## ordered SrSe₀.₅S₀.₅ (No. 166)
r²SCAN+rVV10 and r²SCAN results
electron Frohlich coupling: 1.73
electron polaron binding: 54 meV
electron polaron mass: 0.58 m_e
hole Frohlich coupling: 2.20
hole polaron binding: 70 meV
hole polaron mass: 1.2 m_e